Computed values

Calculations on monoclinic K2Na2O13Sm4Ta2 (C2/c) with DFT (r2SCAN) yield a principal EFG component Vzz at the K site of 1.35 ×10²¹ V/m², an EFG asymmetry parameter η at the K site of 0.74, a K quadrupolar coupling magnitude of 1.96 MHz, a K NQR frequency ν_NQR (highest line) of 1.07 MHz, a principal EFG component Vzz at the Na site of 0.65 ×10²¹ V/m² and an EFG asymmetry parameter η at the Na site of 0.18.
Calculations on triclinic CoSnF6·6H2O (P-1) with r²SCAN+U+rVV10 yield a principal EFG component Vzz at the Co site of 10.6 ×10²¹ V/m², an EFG asymmetry parameter η at the Co site of 0.21, a Co quadrupolar coupling magnitude of 108 MHz, a Co NQR frequency ν_NQR (highest line) of 23.0 MHz, a principal EFG component Vzz at the Sn site of 0.23 ×10²¹ V/m² and an EFG asymmetry parameter η at the Sn site of 0.54.
Calculations on orthorhombic FePd2Pt2Rh (Pmc2_1) with DFT (r2SCAN) yield a principal EFG component Vzz at the Fe site of 1.16 ×10²¹ V/m², an EFG asymmetry parameter η at the Fe site of 0.25 and a principal EFG component Vzz at the Rh site of 0.91 ×10²¹ V/m².
Calculations on Mg2Pd13 (P-1) with DFT (r2SCAN) yield a principal EFG component Vzz at the Mg site of -0.30 ×10²¹ V/m², an EFG asymmetry parameter η at the Mg site of 0.53, a Mg quadrupolar coupling magnitude of 1.46 MHz and a Mg NQR frequency ν_NQR (highest line) of 0.416 MHz.
Calculations on monoclinic CsF6K2V (P2_1/c) with r²SCAN+U yield a principal EFG component Vzz at the Cs site of -13.0 ×10²¹ V/m², an EFG asymmetry parameter η at the Cs site of 0.64, a Cs quadrupolar coupling magnitude of 1.08 MHz, a Cs NQR frequency ν_NQR (highest line) of 0.221 MHz, a principal EFG component Vzz at the K site of 1.79 ×10²¹ V/m² and an EFG asymmetry parameter η at the K site of 0.93.
With DFT (r2SCAN), we obtain for orthorhombic FeHfTi (Imma) a principal EFG component Vzz at the Hf site of 7.93 ×10²¹ V/m², an EFG asymmetry parameter η at the Hf site of 0.15, a Hf quadrupolar coupling magnitude of 646 MHz, a Hf NQR frequency ν_NQR (highest line) of 138 MHz, a principal EFG component Vzz at the Ti site of 1.55 ×10²¹ V/m² and an EFG asymmetry parameter η at the Ti site of 0.94.
With DFT (r2SCAN), we obtain for K3Pd2O4 (Cmcm) a principal EFG component Vzz at the O site of -6.02 ×10²¹ V/m², an EFG asymmetry parameter η at the O site of 0.52, an O quadrupolar coupling magnitude of 3.73 MHz and an O NQR frequency ν_NQR (highest line) of 1.07 MHz.
With DFT (r2SCAN), we obtain for orthorhombic Au3Ca4In (Pmmm) a principal EFG component Vzz at the In site of 5.52 ×10²¹ V/m², an EFG asymmetry parameter η at the In site of 0.18, an In quadrupolar coupling magnitude of 103 MHz and an In NQR frequency ν_NQR (highest line) of 17.1 MHz.
Calculations on tetragonal Be12W (I4/mmm) with DFT (r2SCAN) yield a principal EFG component Vzz at the W site of -19.8 ×10²¹ V/m² and an EFG asymmetry parameter η at the W site of 0.00.
With DFT (r2SCAN), we obtain for TlYMo2O8 (P-3m1) a principal EFG component Vzz at the Tl site of -10.6 ×10²¹ V/m², an EFG asymmetry parameter η at the Tl site of 0.00, a principal EFG component Vzz at the Y site of -4.07 ×10²¹ V/m², an EFG asymmetry parameter η at the Y site of 0.00, a principal EFG component Vzz at the Mo site of 0.97 ×10²¹ V/m² and an EFG asymmetry parameter η at the Mo site of 0.00.
Calculations on rhombohedral B2Ca2Pd6PtSr (R-3m) with DFT (r2SCAN) yield a principal EFG component Vzz at the B site of -0.44 ×10²¹ V/m², an EFG asymmetry parameter η at the B site of 0.00, a B quadrupolar coupling magnitude of 0.434 MHz and a B NQR frequency ν_NQR (highest line) of 0.217 MHz.
With r²SCAN+rVV10, we obtain for orthorhombic GaKSb (Pmmn) a principal EFG component Vzz at the K site of -0.59 ×10²¹ V/m², an EFG asymmetry parameter η at the K site of 0.24, a K quadrupolar coupling magnitude of 0.862 MHz, a K NQR frequency ν_NQR (highest line) of 0.435 MHz, a principal EFG component Vzz at the Sb site of -15.3 ×10²¹ V/m² and an EFG asymmetry parameter η at the Sb site of 0.14.
With DFT (r2SCAN), we obtain for orthorhombic BaCu5Ga2 (Immm) a principal EFG component Vzz at the Ba site of -5.21 ×10²¹ V/m², an EFG asymmetry parameter η at the Ba site of 0.73, a Ba quadrupolar coupling magnitude of 29.7 MHz, a Ba NQR frequency ν_NQR (highest line) of 16.1 MHz, a principal EFG component Vzz at the Ga site of -6.69 ×10²¹ V/m² and an EFG asymmetry parameter η at the Ga site of 0.27.
With r²SCAN+rVV10, we obtain for triclinic Cl2Re3Se4Tl (P-1) a principal EFG component Vzz at the Tl site of -5.39 ×10²¹ V/m² and an EFG asymmetry parameter η at the Tl site of 0.32.
With DFT (r2SCAN), we obtain for rhombohedral O12P3TeTi (R3c) a principal EFG component Vzz at the Te site of 1.29 ×10²¹ V/m² and an EFG asymmetry parameter η at the Te site of 0.00.
With r²SCAN+rVV10, we obtain for C10H22O2Sn (P-1) a principal EFG component Vzz at the Sn site of -26.8 ×10²¹ V/m² and an EFG asymmetry parameter η at the Sn site of 0.19.
With DFT (r2SCAN), we obtain for orthorhombic CuIn3Sr2 (Fmmm) a principal EFG component Vzz at the Cu site of 5.49 ×10²¹ V/m², an EFG asymmetry parameter η at the Cu site of 0.01, a Cu quadrupolar coupling magnitude of 29.2 MHz and a Cu NQR frequency ν_NQR (highest line) of 14.6 MHz.
With DFT (r2SCAN), we obtain for cubic Al12RuY4 (Im-3m) a principal EFG component Vzz at the Y site of 2.40 ×10²¹ V/m², an EFG asymmetry parameter η at the Y site of 0.00 and a principal EFG component Vzz at the Ru site of 0.00 ×10²¹ V/m².
With DFT (r2SCAN), we obtain for rhombohedral AuBa2BiPd6 (R-3) a principal EFG component Vzz at the Ba site of -10.7 ×10²¹ V/m², an EFG asymmetry parameter η at the Ba site of 0.00, a Ba quadrupolar coupling magnitude of 60.9 MHz, a Ba NQR frequency ν_NQR (highest line) of 30.4 MHz, a principal EFG component Vzz at the Pd site of 10.1 ×10²¹ V/m² and an EFG asymmetry parameter η at the Pd site of 0.23.
With DFT (r2SCAN), we obtain for trigonal AsKO6Ru (P312) a principal EFG component Vzz at the O site of 7.93 ×10²¹ V/m², an EFG asymmetry parameter η at the O site of 0.73, an O quadrupolar coupling magnitude of 4.91 MHz and an O NQR frequency ν_NQR (highest line) of 1.36 MHz.
Calculations on trigonal ordered Cs0.5K0.5B4O6F (P321) with DFT (r2SCAN) yield a principal EFG component Vzz at the Cs site of 1.23 ×10²¹ V/m², an EFG asymmetry parameter η at the Cs site of 0.00, a Cs quadrupolar coupling magnitude of 0.102 MHz, a Cs NQR frequency ν_NQR (highest line) of 0.022 MHz, a principal EFG component Vzz at the K site of 1.68 ×10²¹ V/m² and an EFG asymmetry parameter η at the K site of 0.00.
With r²SCAN+rVV10, we obtain for trigonal HgO8Tc2Y (P-3m1) a principal EFG component Vzz at the Y site of 4.63 ×10²¹ V/m², an EFG asymmetry parameter η at the Y site of 0.00 and an EFG asymmetry parameter η at the Tc site of 0.00.
Calculations on hexagonal AsBi2Sc6 (P-62m) with DFT (r2SCAN) yield a principal EFG component Vzz at the Bi site of -0.60 ×10²¹ V/m², an EFG asymmetry parameter η at the Bi site of 0.32, a Bi quadrupolar coupling magnitude of 6.07 MHz, a Bi NQR frequency ν_NQR (highest line) of 1.00 MHz, a principal EFG component Vzz at the As site of -7.50 ×10²¹ V/m² and an EFG asymmetry parameter η at the As site of 0.02.
Calculations on cubic Ca5Pd6Sn6 (Im-3m) with DFT (r2SCAN) yield a principal EFG component Vzz at the Pd site of -5.76 ×10²¹ V/m², an EFG asymmetry parameter η at the Pd site of 0.00, a Pd quadrupolar coupling magnitude of 91.9 MHz, a Pd NQR frequency ν_NQR (highest line) of 27.6 MHz, a principal EFG component Vzz at the Sn site of -0.91 ×10²¹ V/m² and an EFG asymmetry parameter η at the Sn site of 0.00.
Calculations on trigonal Br9Cs3Ge2Pb (P-3m1) with r²SCAN+rVV10 yield a principal EFG component Vzz at the Pb site of -0.72 ×10²¹ V/m², an EFG asymmetry parameter η at the Pb site of 0.00, a principal EFG component Vzz at the Ge site of 0.021 ×10²¹ V/m², an EFG asymmetry parameter η at the Ge site of 0.00, a Ge quadrupolar coupling magnitude of 0.098 MHz and a Ge NQR frequency ν_NQR (highest line) of 0.016 MHz.
Calculations on tetragonal BaCa2Pt2 (I4/mmm) with DFT (r2SCAN) yield a principal EFG component Vzz at the Ba site of 12.9 ×10²¹ V/m², an EFG asymmetry parameter η at the Ba site of 0.00, a Ba quadrupolar coupling magnitude of 73.9 MHz, a Ba NQR frequency ν_NQR (highest line) of 36.9 MHz, a principal EFG component Vzz at the Ca site of 0.32 ×10²¹ V/m² and an EFG asymmetry parameter η at the Ca site of 0.00.
With DFT (r2SCAN), we obtain for tetragonal ordered TiFeNiGa0.5Al0.5 (P-4m2) a principal EFG component Vzz at the Fe site of -0.15 ×10²¹ V/m², an EFG asymmetry parameter η at the Fe site of 0.46, a principal EFG component Vzz at the Ni site of -0.59 ×10²¹ V/m², an EFG asymmetry parameter η at the Ni site of 0.87, a Ni quadrupolar coupling magnitude of 2.32 MHz and a Ni NQR frequency ν_NQR (highest line) of 1.30 MHz.
With r²SCAN+U, we obtain for MgGaVO4 (P41) a principal EFG component Vzz at the Mg site of 0.24 ×10²¹ V/m², an EFG asymmetry parameter η at the Mg site of 0.63, a Mg quadrupolar coupling magnitude of 1.15 MHz, a Mg NQR frequency ν_NQR (highest line) of 0.323 MHz, a principal EFG component Vzz at the Ga site of -2.21 ×10²¹ V/m² and an EFG asymmetry parameter η at the Ga site of 0.92.
Calculations on BaCu2Si2 (I4/mmm) with DFT (r2SCAN) yield a principal EFG component Vzz at the Ba site of 2.44 ×10²¹ V/m², an EFG asymmetry parameter η at the Ba site of 0.00, a Ba quadrupolar coupling magnitude of 13.9 MHz, a Ba NQR frequency ν_NQR (highest line) of 6.95 MHz, a principal EFG component Vzz at the Cu site of 0.20 ×10²¹ V/m² and an EFG asymmetry parameter η at the Cu site of 0.00.
Calculations on Nd4B4O11F2 (C2/c) with DFT (r2SCAN) yield a principal EFG component Vzz at the F site of -2.29 ×10²¹ V/m² and an EFG asymmetry parameter η at the F site of 0.52.
Calculations on monoclinic C3Mo2S3Sc4 (C2/c) with DFT (r2SCAN) yield a principal EFG component Vzz at the Mo site of 5.56 ×10²¹ V/m², an EFG asymmetry parameter η at the Mo site of 0.62, a Mo quadrupolar coupling magnitude of 2.96 MHz and a Mo NQR frequency ν_NQR (highest line) of 0.833 MHz.
Calculations on C10H8Cl2MnN2 (Pban) with r²SCAN+rVV10 yield a principal EFG component Vzz at the N site of -7.36 ×10²¹ V/m², an EFG asymmetry parameter η at the N site of 0.23, a N quadrupolar coupling magnitude of 3.64 MHz, a N NQR frequency ν_NQR (highest line) of 2.94 MHz, a principal EFG component Vzz at the Mn site of -4.02 ×10²¹ V/m² and an EFG asymmetry parameter η at the Mn site of 0.11.